TiCoNiZn (F-43m) was studied in r²SCAN, where its elastic tensor component C11 equals 240 GPa, its elastic tensor component C12 equals 137 GPa and its elastic tensor component C44 equals 119 GPa.
monoclinic Ba₂Cu₂P₂Te₂O₁₃ (C2/c, no. 15) was studied in r²SCAN, where its elastic tensor component C11 equals 191 GPa, its elastic tensor component C12 equals 40.7 GPa, its elastic tensor component C13 equals 57.9 GPa, its elastic tensor component C22 equals 61.8 GPa, its elastic tensor component C23 equals 32.5 GPa and its elastic tensor component C33 equals 149 GPa.
Within r²SCAN, orthorhombic intermetallic Y₂PdZn₃ (Pmm2, no. 25) is found to have an elastic tensor component C44 of 30.2 GPa, an elastic tensor component C55 of 30.7 GPa and an elastic tensor component C66 of 33.9 GPa.
monoclinic lithium fluorosulfate (C2/m, no. 12) was studied in r2SCAN+rVV10, where its elastic tensor component C44 equals 6.8 GPa, its elastic tensor component C55 equals 15.9 GPa, its elastic tensor component C66 equals 8.6 GPa, its elastic tensor component C15 equals 13.3 GPa, its elastic tensor component C25 equals -10.0 GPa and its elastic tensor component C35 equals 1.1 GPa.
P2Se2O9 (Cc) was studied in r²SCAN, where its elastic tensor component C46 equals 4.9 GPa.
Within r2SCAN+rVV10, C11H12CoN2O4 (P-1) is found to have an elastic tensor component C24 of -6.6 GPa, an elastic tensor component C25 of 0.8 GPa, an elastic tensor component C26 of 3.9 GPa, an elastic tensor component C34 of -4.1 GPa, an elastic tensor component C35 of 4.9 GPa and an elastic tensor component C36 of -0.2 GPa.
orthorhombic intermetallic CaNiRh (Imma, no. 74) was studied in r²SCAN, where its elastic tensor component C44 equals 57.6 GPa, its elastic tensor component C55 equals 68.8 GPa and its elastic tensor component C66 equals 43.8 GPa.
monoclinic Cu₂Ge₂AsP₃ (C2, no. 5) was studied in r²SCAN, where its elastic tensor component C11 equals 132 GPa, its elastic tensor component C12 equals 76.6 GPa, its elastic tensor component C13 equals 60.6 GPa, its elastic tensor component C22 equals 98.2 GPa, its elastic tensor component C23 equals 78.2 GPa and its elastic tensor component C33 equals 133 GPa.
Within r²SCAN, orthorhombic intermetallic Mg₅In₃ (Fmmm, no. 69) is found to have an elastic tensor component C44 of 18.4 GPa, an elastic tensor component C55 of 26.3 GPa and an elastic tensor component C66 of 16.0 GPa.
Within r²SCAN, tetragonal intermetallic Fe₂CoGa (P4/mmm, no. 123) is found to have an elastic tensor component C11 of 197 GPa, an elastic tensor component C12 of 145 GPa, an elastic tensor component C13 of 126 GPa, an elastic tensor component C33 of 241 GPa, an elastic tensor component C44 of 113 GPa and an elastic tensor component C66 of 132 GPa.
tetragonal intermetallic NbPd₉Ag₂ (P4/mmm, no. 123) was studied in r²SCAN, where its elastic tensor component C11 equals 218 GPa, its elastic tensor component C12 equals 158 GPa, its elastic tensor component C13 equals 144 GPa, its elastic tensor component C33 equals 214 GPa, its elastic tensor component C44 equals 78.8 GPa and its elastic tensor component C66 equals 90.4 GPa.
Within r2SCAN+U, triclinic SmMn(SeO₃)₂Cl (P-1, no. 2) is found to have an elastic tensor component C11 of 118 GPa, an elastic tensor component C12 of 27.7 GPa, an elastic tensor component C13 of 36.1 GPa, an elastic tensor component C22 of 68.1 GPa, an elastic tensor component C23 of 30.1 GPa and an elastic tensor component C33 of 78.4 GPa.
Within r²SCAN, orthorhombic PrCrB₄ (praseodymium chromium boride) (Pbam, no. 55) is found to have an elastic tensor component C11 of 454 GPa, an elastic tensor component C12 of 44.3 GPa, an elastic tensor component C13 of 84.8 GPa, an elastic tensor component C22 of 450 GPa, an elastic tensor component C23 of 90.5 GPa and an elastic tensor component C33 of 349 GPa.
Within r2SCAN+rVV10, triclinic C₂₆H₃₂N₂ (P-1, no. 2) is found to have an elastic tensor component C24 of 1.6 GPa, an elastic tensor component C25 of 1.0 GPa, an elastic tensor component C26 of -5.1 GPa, an elastic tensor component C34 of 1.4 GPa, an elastic tensor component C35 of -1.3 GPa and an elastic tensor component C36 of -2.0 GPa.
Within r²SCAN, monoclinic NH₄GdP₄O₁₂ (C2/c, no. 15) is found to have an elastic tensor component C11 of 94.4 GPa, an elastic tensor component C12 of 5.0 GPa, an elastic tensor component C13 of 12.8 GPa, an elastic tensor component C22 of 66.9 GPa, an elastic tensor component C23 of 27.3 GPa and an elastic tensor component C33 of 96.7 GPa.
Ca3Cu4Si2 (C2/m) was studied in r²SCAN, where its elastic tensor component C46 equals -9.7 GPa.
rhombohedral NiPdO₃ (nickel palladium oxide) (R-3, no. 148) was studied in r2SCAN+U, where its elastic tensor component C11 equals 327 GPa, its elastic tensor component C12 equals 152 GPa, its elastic tensor component C13 equals 148 GPa, its elastic tensor component C33 equals 262 GPa, its elastic tensor component C44 equals 94.2 GPa and its elastic tensor component C14 equals -2.8 GPa.
Within r²SCAN, SrCu4Ag (Cmmm) is found to have an elastic tensor component C44 of 23.0 GPa, an elastic tensor component C55 of 47.9 GPa and an elastic tensor component C66 of 26.2 GPa.
Within r²SCAN, monoclinic intermetallic CoNiSn₂ (P2/m, no. 10) is found to have an elastic tensor component C46 of -1.5 GPa.
monoclinic Zr₂Ta₂C₃ (zirconium tantalum carbide) (C2/m, no. 12) was studied in r²SCAN, where its elastic tensor component C44 equals 159 GPa, its elastic tensor component C55 equals 139 GPa, its elastic tensor component C66 equals 176 GPa, its elastic tensor component C15 equals 46.9 GPa, its elastic tensor component C25 equals -15.0 GPa and its elastic tensor component C35 equals 34.2 GPa.
monoclinic intermetallic Ca₂Mg₃Au₂Ga (Cm, no. 8) was studied in r²SCAN, where its elastic tensor component C11 equals 70.9 GPa, its elastic tensor component C12 equals 45.0 GPa, its elastic tensor component C13 equals 27.6 GPa, its elastic tensor component C22 equals 69.5 GPa, its elastic tensor component C23 equals 51.0 GPa and its elastic tensor component C33 equals 75.0 GPa.
Within r²SCAN, tetragonal Zr₄NiGe (zirconium nickel germanide) (I422, no. 97) is found to have an elastic tensor component C11 of 175 GPa, an elastic tensor component C12 of 103 GPa, an elastic tensor component C13 of 104 GPa, an elastic tensor component C33 of 135 GPa, an elastic tensor component C44 of 56.6 GPa and an elastic tensor component C66 of 18.4 GPa.
Within r2SCAN+rVV10, rhombohedral disodium hexabromoplatinate (R-3, no. 148) is found to have an elastic tensor component C11 of 36.0 GPa, an elastic tensor component C12 of 13.6 GPa, an elastic tensor component C13 of 10.0 GPa, an elastic tensor component C33 of 21.4 GPa, an elastic tensor component C44 of 9.2 GPa and an elastic tensor component C14 of 0.6 GPa.
Sc6P5Se (C2/m) was studied in r²SCAN, where its elastic tensor component C11 equals 192 GPa, its elastic tensor component C12 equals 49.5 GPa, its elastic tensor component C13 equals 61.0 GPa, its elastic tensor component C22 equals 193 GPa, its elastic tensor component C23 equals 61.3 GPa and its elastic tensor component C33 equals 181 GPa.